Calculated properties

1. Cu on CdS(000-1): r2SCAN interface energy 0.84 J/m^2
2. TaNi2 on Ga2AsSb(110): r2SCAN interface energy 0.92 J/m^2
3. Pt₂Si/Cd₂SeTe(001) interface: r2SCAN interface energy 1.03 J/m^2
4. RhSn₂/c-BN(110) interface: r2SCAN interface energy 3.66 J/m^2
5. ZrCr2 on GaN(0001): r2SCAN interface energy -0.57 J/m^2
6. Ti2AlC on InAs(110): r2SCAN interface energy -0.189 J/m^2
7. Ti3SiC2 on InAs(001): r2SCAN interface energy -0.77 J/m^2
8. TiIr/AlGaN₂(10-10) interface: r2SCAN interface energy 0.46 J/m^2
9. VIr on α-Ga2O3(0001): r2SCAN interface energy 2.11 J/m^2
10. NbIr/Ge(111) interface: r2SCAN interface energy 0.60 J/m^2
11. PdSn4 on 4H-SiC(000-1): r2SCAN interface energy 1.43 J/m^2
12. V5Si3 on Si(110), with segregated H: r2SCAN interface energy 1.58 J/m^2
13. Na on AlSb(001): r2SCAN interface energy -0.868 J/m^2
14. YNi₃/α-Ga₂O₃(0001) interface: r2SCAN interface energy -3.46 J/m^2
15. MoNi₃/3C-SiC(001) interface: r2SCAN interface energy 1.01 J/m^2
16. Be/Cd₂SeTe(001) interface: r2SCAN interface energy 1.57 J/m^2